DFT results

Ni2GaGe in #11 by r2SCAN+rVV10 → bulk elastic modulus 150 GPa
Ba2In6Sn in #164 by DFT-r2SCAN → bulk elastic modulus 38 GPa
BaAc2ZnO5 in #140 by DFT-r2SCAN → bulk elastic modulus 108 GPa
SrMg2CuAu4 in #166 by DFT-r2SCAN → bulk elastic modulus 68 GPa
SrRh4In2Ge4 in #121 by DFT-r2SCAN → bulk elastic modulus 125 GPa
ZrNiIr in #194 by DFT-r2SCAN → bulk elastic modulus 221 GPa
Cs2AgCl7 in I4/mmm by r2SCAN+rVV10 → bulk elastic modulus 19 GPa
CaAgCu4 in #216 by PET-MAD-S 1.6 (machine-learned potential) → bulk elastic modulus 79 GPa
Ti2Cu2WRu3 in #99 by SevenNet-0 (machine-learned potential) → bulk elastic modulus 212 GPa
Ti4MoPd3 in #123 by DFT-r2SCAN → bulk elastic modulus 162 GPa
La5ZnSi2 in #140 by DFT-r2SCAN → bulk elastic modulus 44 GPa
ZrNi2Rh in #63 by DFT-r2SCAN → bulk elastic modulus 196 GPa